r2SCAN+DMFT at 600 K with a fixed double counting predicts that Fe7Co3Al10 (P2/m) (double counting: fixed, bands: r2scan, kelvin: 600) has a magnetic ions' share of the states at the poorer edge of the gap by DMFT, taken as 0 if there is no gap or a wide band sets it of 0.00 %. r2SCAN+DMFT at 600 K with a fixed double counting predicts that Os4TaTi5 (R-3m) (double counting: fixed, bands: r2scan, kelvin: 600) has a magnetic ions' share of the states at the poorer edge of the gap by DMFT, taken as 0 if there is no gap or a wide band sets it of 0.00 %. PBEsol+DMFT at 600 K with no U on the anions and a fixed double counting gives CoCaN (P42/mmc) (double counting: fixed, bands: pbesol, kelvin: 600) a magnetic ions' share of the states at the poorer edge of the gap by DMFT, taken as 0 if there is no gap or a wide band sets it of 0.00 %. PBEsol+DMFT at 600 K with a fixed double counting gives FeGe2 (Cmce) (double counting: fixed, bands: pbesol, kelvin: 600) a magnetic ions' share of the states at the poorer edge of the gap by DMFT, taken as 0 if there is no gap or a wide band sets it of 0.00 %. PBEsol+DMFT at 600 K with a fixed double counting predicts that ZnFeZr2 (Fm-3m) (double counting: fixed, bands: pbesol, kelvin: 600) has a magnetic ions' share of the states at the poorer edge of the gap by DMFT, taken as 0 if there is no gap or a wide band sets it of 0.00 %. PBEsol+DMFT at 600 K with a fixed double counting gives YScVN3 (P3m1) (double counting: fixed, bands: pbesol, kelvin: 600) a magnetic ions' share of the states at the poorer edge of the gap by DMFT, taken as 0 if there is no gap or a wide band sets it of 0.00 %. r2SCAN+DMFT at 600 K with a fixed double counting gives Fe2MnMo3NH2 (Fd-3m) (double counting: fixed, bands: r2scan, kelvin: 600) a magnetic ions' share of the states at the poorer edge of the gap by DMFT, taken as 0 if there is no gap or a wide band sets it of 0.00 %. PBEsol+DMFT at 600 K with a fixed double counting predicts that AlTi2N (P63/mmc) has a magnetic ions' share of the states at the poorer edge of the gap by DMFT, taken as 0 if there is no gap or a wide band sets it of 0.00 %. PBEsol+DMFT at 600 K gives Ta2La3N6 (I4/mmm) a magnetic ions' share of the states at the poorer edge of the gap by DMFT, taken as 0 if there is no gap or a wide band sets it of 0.00 %. PBEsol+DMFT at 600 K with a fixed double counting gives FeMnZr (Amm2) a magnetic ions' share of the states at the poorer edge of the gap by DMFT, taken as 0 if there is no gap or a wide band sets it of 0.00 %. PBEsol+DMFT at 600 K with a fixed double counting predicts that Pd5NiP (P4/mmm) (double counting: fixed, bands: pbesol, kelvin: 600) has a magnetic ions' share of the states at the poorer edge of the gap by DMFT, taken as 0 if there is no gap or a wide band sets it of 0.00 %. PBEsol+DMFT at 600 K with a fixed double counting predicts that Fe3GaSi2 (P6/mmm) has a magnetic ions' share of the states at the poorer edge of the gap by DMFT, taken as 0 if there is no gap or a wide band sets it of 0.00 %. r2SCAN+DMFT at 600 K predicts that Sr12Co5FeGa6As6O18 (C222) (double counting: following, bands: r2scan, kelvin: 600) has a magnetic ions' share of the states at the poorer edge of the gap by DMFT, taken as 0 if there is no gap or a wide band sets it of 0.00 %. r2SCAN+DMFT at 600 K with a fixed double counting gives TiMn2Ge (Fm-3m) (double counting: fixed, bands: r2scan, kelvin: 600) a magnetic ions' share of the states at the poorer edge of the gap by DMFT, taken as 0 if there is no gap or a wide band sets it of 0.00 %. r2SCAN+DMFT at 600 K with a fixed double counting predicts that L12 Mn3Ge (Pm-3m) (double counting: fixed, kelvin: 600) has a magnetic ions' share of the states at the poorer edge of the gap by DMFT, taken as 0 if there is no gap or a wide band sets it of 0.00 %. PBEsol+DMFT at 600 K with a fixed double counting gives CrVC (P4/nmm) (double counting: fixed, bands: pbesol, kelvin: 600) a magnetic ions' share of the states at the poorer edge of the gap by DMFT, taken as 0 if there is no gap or a wide band sets it of 0.00 %. PBEsol+DMFT at 600 K with a fixed double counting gives CoLaSi3 (I4mm) a magnetic ions' share of the states at the poorer edge of the gap by DMFT, taken as 0 if there is no gap or a wide band sets it of 0.00 %. PBEsol+DMFT at 600 K with a fixed double counting predicts that Os3Mn4Tc (P-6m2) (double counting: fixed, kelvin: 600) has a magnetic ions' share of the states at the poorer edge of the gap by DMFT, taken as 0 if there is no gap or a wide band sets it of 0.00 %. PBEsol+DMFT at 300 K with a fixed double counting gives SnCo3Sc3Ge2 (P-62m) (double counting: fixed, kelvin: 300) a magnetic ions' share of the states at the poorer edge of the gap by DMFT, taken as 0 if there is no gap or a wide band sets it of 0.00 %. PBEsol+DMFT at 600 K gives FeMg3O4 (C2/m) (double counting: following, kelvin: 600) a magnetic ions' share of the states at the poorer edge of the gap by DMFT, taken as 0 if there is no gap or a wide band sets it of 87 %. PBEsol+DMFT at 600 K with a fixed double counting predicts that Fe3Co4Al (P4/mbm) (double counting: fixed, kelvin: 600) has a magnetic ions' share of the states at the poorer edge of the gap by DMFT, taken as 0 if there is no gap or a wide band sets it of 0.00 %. r2SCAN+DMFT at 600 K with a fixed double counting gives Fe4CaB4 (P42/n) a magnetic ions' share of the states at the poorer edge of the gap by DMFT, taken as 0 if there is no gap or a wide band sets it of 0.00 %. PBEsol+DMFT at 600 K with a fixed double counting gives Pd6NiCa (Fm-3m) (double counting: fixed, bands: pbesol, kelvin: 600) a magnetic ions' share of the states at the poorer edge of the gap by DMFT, taken as 0 if there is no gap or a wide band sets it of 0.00 %. PBEsol+DMFT at 600 K with a fixed double counting gives VRuAs (Pnma) (double counting: fixed, bands: pbesol, kelvin: 600) a magnetic ions' share of the states at the poorer edge of the gap by DMFT, taken as 0 if there is no gap or a wide band sets it of 0.00 %. r2SCAN+DMFT at 600 K with a fixed double counting predicts that CsCl-type FeTi has a magnetic ions' share of the states at the poorer edge of the gap by DMFT, taken as 0 if there is no gap or a wide band sets it of 0.00 %. r2SCAN+DMFT at 600 K gives V2Si2O7 (P-1) (double counting: following, bands: r2scan, kelvin: 600) a magnetic ions' share of the states at the poorer edge of the gap by DMFT, taken as 0 if there is no gap or a wide band sets it of 89 %. r2SCAN+DMFT at 600 K with a fixed double counting predicts that Mn2TaGeC2 (P63/mmc) (double counting: fixed, bands: r2scan, kelvin: 600) has a magnetic ions' share of the states at the poorer edge of the gap by DMFT, taken as 0 if there is no gap or a wide band sets it of 0.00 %. r2SCAN+DMFT at 600 K with a fixed double counting gives MgFe2Ni3Sb3 (I-4m2) a magnetic ions' share of the states at the poorer edge of the gap by DMFT, taken as 0 if there is no gap or a wide band sets it of 0.00 % and a mean lasting moment of the Fe atoms by DMFT of 2.64 μB. PBEsol+DMFT at 600 K with a fixed double counting gives FeTa (R-3m) a magnetic ions' share of the states at the poorer edge of the gap by DMFT, taken as 0 if there is no gap or a wide band sets it of 0.00 %. r2SCAN+DMFT at 600 K gives Mo2Si2O7 (C2/m) (double counting: following, bands: r2scan, kelvin: 600) a magnetic ions' share of the states at the poorer edge of the gap by DMFT, taken as 0 if there is no gap or a wide band sets it of 84 %. r2SCAN+DMFT at 600 K with a fixed double counting gives MnNiAs (F-43m) (double counting: fixed, kelvin: 600) a magnetic ions' share of the states at the poorer edge of the gap by DMFT, taken as 0 if there is no gap or a wide band sets it of 0.00 %. r2SCAN+DMFT at 600 K with a fixed double counting gives MnFeB (C2/m) (double counting: fixed, kelvin: 600) a magnetic ions' share of the states at the poorer edge of the gap by DMFT, taken as 0 if there is no gap or a wide band sets it of 0.00 %.